Computed values

LaHfNO₂ [Imma, orthorhombic], under 2.5 GPa pressure
functional: r2SCAN
H − H(Pmma): -69.46 meV atom⁻¹